Calculated properties

Compound & Space group & Theory & Remark & Result \\
\hline
Ba4Cu3SbO12 & R-3m & DFT-r2SCAN & - & net magnetic moment per formula unit 0.00 μB \\
Cr3Si-type Nb3Os & - & DFT-r2SCAN & - & total spin moment 0.00 μB per formula unit \\
NaCuIn2Te4 & I-4 & r2SCAN+rVV10 & - & total spin moment 0.00 μB per formula unit \\
La2Fe2Si2C & C2/m & DFT-r2SCAN & - & net magnetic moment per formula unit 0.00 μB \\
NiFeHfO5 & P21/c & r2SCAN+U+rVV10 & - & total magnetic moment 1.00 μB per formula unit \\
Mg8V5O16 & C2/m & r2SCAN+U & the magnetic order is undecided & magnetic moment per formula unit 0.00 μB \\
Ca2Sc3Sb4 & P21/c & r2SCAN+rVV10 & - & total spin moment per formula unit 0.93 μB \\
BaNd2S4 & Pnma & DFT-r2SCAN & 4f moments left out & net magnetic moment 0.00 μB/formula unit \\
Co3BGe & I4/mcm & DFT-PBE & - & total spin moment per formula unit 0.00 μB \\
Bi5Nb3O15 & Pnc2 & r2SCAN+rVV10 & - & magnetic moment per formula unit 0.00 μB \\
WMoO6 & Pm & r2SCAN+rVV10 & - & magnetic moment per formula unit 0.00 μB \\
Fe2PtNi & I4/mmm & PBEsol+SOC & - & net magnetic moment 6.47 μB/formula unit \\
Er3Pt4 & R-3 & DFT-r2SCAN & 4f moments left out & net magnetic moment 0.00 μB per formula unit \\
TiAs2 & Pnnm & DFT-r2SCAN & - & net magnetic moment per formula unit 0.00 μB \\
V3Ni12Al & P-6m2 & DFT-r2SCAN & - & magnetic moment 1.46 μB/formula unit \\
La8Ni4Al4I3 & P-6m2 & DFT-r2SCAN & the magnetic order is undecided & magnetic moment 0.20 μB per formula unit \\
Mn13Fe3 & P4/mmm & DFT-r2SCAN & - & magnetic moment per formula unit 20.79 μB \\
CrTiCN & R3m & DFT-r2SCAN & another spin order may be lower & net moment 2.38 μB per formula unit \\
FeCoZn & P63/mmc & DFT-r2SCAN & another spin order may be lower & net magnetic moment per formula unit 4.08 μB \\
Cs3AgCl4 & C2 & DFT-r2SCAN & - & total magnetic moment 0.00 μB per formula unit \\
Mn2NiAuSb2 & R3m & revPBE & - & magnetic moment 8.97 μB per formula unit \\
L12 Ni3Mn & Pm-3m & DFT-PBE & - & net moment per formula unit 4.74 μB \\
TcHICl6 & P1 & r2SCAN+rVV10 & - & magnetic moment 0.00 μB/formula unit \\
Zr6Ir7Ni8Al8 & Fm-3m & DFT-PBE & - & net moment per formula unit 0.00 μB \\